AgMoO3 (Pm-3m) / DFT (r2SCAN) / unit cell volume (Z = 1) 58.91 Å³
Ba2AcIrO6 (C2/m) / DFT (r2SCAN) / volume of the unit cell (20 atoms) 327.4 Å³
Si2CGe (P-4m2) / LAK / volume of the conventional unit cell 124.2 Å³ / number of atoms in the cell 8
ScMn3Si (Pm) / DFT (r2SCAN) / unit cell volume (80 atoms) 1266 Å³ / volume per atom 15.83 Å³
NaGaSe2 (I4/mcm) / PET-MAD-S 1.6 (machine-learned potential) / volume of the conventional unit cell 369.1 Å³ / number of atoms in the cell 16 / volume per atom 23.07 Å³
AgSb3Te4 (I4/mmm) / r2SCAN+rVV10 / unit cell volume (Z = 2) 469.1 Å³ / volume per atom 29.32 Å³
Pt5Tl (Cmmm) / GAM / conventional cell volume (Z = 2) 203.2 Å³ / volume per atom 16.94 Å³
Li3AuH4O4 (Cm) / PBE+D3(BJ) / cell volume V 212.9 Å³ / number of formula units Z 2
La2PdPtGe2N2 (P-4m2) / DFT-PBEsol / unit cell volume (8 atoms) 137.4 Å³
Heusler Ni2NbGa (Fm-3m) / HSE06+D3 / unit cell volume (16 atoms) 199.5 Å³
MgZn2S3 (I-4m2) / vdW-DF3-opt1 / volume of the unit cell (12 atoms) 244.1 Å³ / volume per atom 20.34 Å³
Sc2Hf3CN4 (I4/mmm) / DFT (r2SCAN) / unit-cell volume 233.4 Å³ / number of atoms in the cell 20
RhSbP (P21/c) / DFT (r2SCAN) / cell volume V 221.9 Å³ / number of formula units Z 4 / volume per atom 18.49 Å³
Ga3PBi2 (P4/mmm) / hybrid DFT (HSE06) / unit-cell volume (6 atoms) 134.1 Å³
Sc2Ni2Sn (P4/mbm) / PET-OMat-S (machine-learned potential) / cell volume V (Z = 2) 170.8 Å³
Sc3C2 (R-3m) / DFT-PBEsol / conventional cell volume (hexagonal axes, 15 atoms) 244.2 Å³
RuIr7 (Fm-3m) / DFT (r2SCAN) / unit cell volume (32 atoms) 454.4 Å³
Sc4CoNi3 (Pmm2) / DFT-PBEsol / unit cell volume (Z = 1) 126.5 Å³
Mg2Pb3Se3S2 (Imm2) / DFT (r2SCAN) / cell volume (20 atoms) 500.8 Å³ / volume per atom 25.04 Å³
Bi4GeSe4 (P-3m1) / r2SCAN+D4 / cell volume 262.4 Å³ / number of atoms in the cell 9
RuAl6 (R-3) / DFT-PBEsol / cell volume V (hexagonal axes) 312.8 Å³ / number of atoms in the cell 21 / volume per atom 14.89 Å³
Mn3Fe3GaBi (P-6m2) / DFT-PBE / unit-cell volume (8 atoms) 108.3 Å³ / volume per atom 13.54 Å³
AlGaPAs (I212121) / DFT-PBEsol / volume of the conventional unit cell 688.2 Å³ / number of formula units Z 8 / volume per atom 21.51 Å³
BaAlInO4 (P63) / MACE-MPA-0 (machine-learned potential) / volume of the unit cell 246.5 Å³ / number of formula units Z 2